epsilon-GaTe(0001) surface, outermost layer Te, subsurface Ga, from the bulk band edges
functional: HSE
surface ionization potential (IP): 4.84 eV
lab value: GaTe (C2/m): surface ionisation energy 4.95 eV

Ru2HfGe (space group Fm-3m)
functional: r²SCAN
real part of the dielectric constant at a wavelength of 633 nm: 24
Im(ε) at 633 nm: 20

Y(0001)–monolayer GeSe interface
functional: r2SCAN+rVV10
remark: the sheet didn't stay whole
unrelaxed separation energy per unit area: 5.73 J/m2
WF of the contact: 3.33 eV
sheet-induced vacuum level shift: 0.792 eV

Li3PO4 (space group I-42m)
functional: r²SCAN
E_f: -2.57 eV atom⁻¹
lab value: Li3PO4 (orthorhombic): formation enthalpy -2092 kJ/mol